AgTaS₃ (space group Cmcm) by r2SCAN+rVV10 => unit cell volume (Z = 4) 367.0 Å³
Ti3C2S (space group P63/mmc) by r2SCAN meta-GGA => unit cell volume (Z = 2) 140.2 Å³
YAg₄Zn₂ (space group I4/mmm) by DFT-LDA => unit cell volume (Z = 2) 239.4 Å³
B2 VRu (space group Pm-3m) by PET-OMAD-S (machine-learned potential) => unit cell volume (2 atoms) 26.18 Å³